First-principles data

Crystal  Symmetry  Theory  Result
Sc6RuSb2  P-62m  DFT-r2SCAN  imaginary part of the interband dielectric function at 3 eV 15; imaginary part of the interband dielectric function at 5 eV 8.5
GeNPdSr  P4/nmm  DFT-r2SCAN  imaginary part of the interband dielectric function at 0.5 eV 3.0; imaginary part of the interband dielectric function at 0.75 eV 8.5; imaginary part of the interband dielectric function at 1 eV 9.9; imaginary part of the interband dielectric function at 1.25 eV 6.8; imaginary part of the interband dielectric function at 1.5 eV 7.1; imaginary part of the interband dielectric function at 2 eV 5.0
La3TiAs5  P63/mcm  DFT-r2SCAN  imaginary part of the interband dielectric function at 0.5 eV 30; imaginary part of the interband dielectric function at 0.75 eV 22; imaginary part of the interband dielectric function at 1 eV 12; imaginary part of the interband dielectric function at 1.25 eV 8.7; imaginary part of the interband dielectric function at 1.5 eV 11; imaginary part of the interband dielectric function at 2 eV 16
Ca<sub>2</sub>Cu<sub>2</sub>Zn<sub>15</sub>  R-3m  DFT-r2SCAN  imaginary part of the interband dielectric function at 0.5 eV 141; imaginary part of the interband dielectric function at 0.75 eV 73; imaginary part of the interband dielectric function at 1 eV 51; imaginary part of the interband dielectric function at 1.25 eV 32; imaginary part of the interband dielectric function at 1.5 eV 26; imaginary part of the interband dielectric function at 2 eV 18